Calculated properties

ordered MgSn0.5Si0.5P2 (space group I-4), Ni atom occupying a Sn lattice site (NiSn)
functional: r2SCAN with HSE06 band edges
PL band width W(300 K) for electron capture by the 0 state: 0.27 eV

CuAsO2 (space group P-1), ultrathin sheet, thickness of 3 layers
functional: rVV10
harmonic average of the effective mass of holes over crystal directions: 1.068 mₑ

Sr4NaSb3O12 (space group P21/c)
functional: r²SCAN
Na RMS displacement per axis at 0 K: 0.054 angstrom
Sr RMS displacement per axis at 0 K: 0.042 angstrom
Sb RMS displacement per axis at 0 K: 0.029 angstrom
O RMS displacement per axis at 0 K: 0.059 angstrom

SnBa2Br (space group C2/m)
functional: r2SCAN+rVV10
ε2^inter(0.5 eV): 10
ε2^inter(0.75 eV): 7.7
ε2^inter(1 eV): 7.9
ε2^inter(1.25 eV): 9.3
ε2^inter(1.5 eV): 8.8
ε2^inter(2 eV): 8.8

Zn2Rh2Sr (space group I4/mmm)
functional: r²SCAN
Sr 4d partial density of states at the Fermi level per eV per Sr atom: 0.31
Rh 4d partial density of states at the Fermi level per eV per Rh atom: 0.76
Zn 3d partial density of states at the Fermi level per eV per Zn atom: 0.023

film of trigonal PtSe2(0001) on hexagonal LaSeF(0001)
functional: r2SCAN+rVV10
shortest interatomic distance across the interface: 2.82 angstrom
interface dipole (ID): 0.59 eV

Hf3ZrO8 (space group I-42m), electrons
functional: HSE06 with spin–orbit coupling
Seebeck coefficient (1e+18 cm⁻³ doping, 900 K): -764 uV/K
Seebeck coefficient (1e+19 cm⁻³ doping, 900 K): -565 uV/K
Seebeck coefficient (1e+20 cm⁻³ doping, 900 K): -369 uV/K
Seebeck coefficient (1e+21 cm⁻³ doping, 900 K): -183 uV/K

Ag4Mg3 (space group I4/mmm)
functional: r²SCAN
heat of formation: -0.18 eV/atom

PdZnTeO6 (space group P-31c), evaluated at temperature T = 600 K
functional: r²SCAN
frequency at 50% cumulative lattice thermal conductivity: 75 cm-1
frequency at 90% cumulative lattice thermal conductivity: 239 cm-1

ordered In0.5Al0.5N (space group P3m1), under uniaxial strain of +1.5% in the [0001] direction
functional: r²SCAN
cell parameter a: 3.304 angstrom
unit cell dimension c: 11.04 angstrom
D_calc: 5.407 g/cm^3
mean NN distance: 1.978 angstrom
shortest In nearest-neighbour distance: 2.100 angstrom
maximum first-shell In–neighbour separation r_max: 2.211 angstrom

ordered Ge0.875Si0.125 (space group P-4m2), under uniaxial strain of +2% in the [100] direction
functional: GFN1-xTB (tight binding)
E(ε) − E(0): 2.426 meV per atom
uniaxial tensile stress (negative in compression): 1.595 GPa

CuInAl4Se8 (space group C2), at 300 K
functional: r²SCAN
median mean free path Λ of thermal energy carriers: 130 nm
median group velocity vg of the heat carriers: 2.3 km/s
median relaxation time of heat-carrying phonons: 47 ps